Calculated properties

* AgAl2CuTe4 in I-42m: HSE06+D3 volume of the conventional unit cell 442.6 Å³, number of atoms in the cell 16
* GdO4Y in Cm: r²SCAN unit cell volume 157.8 Å³, number of formula units Z 2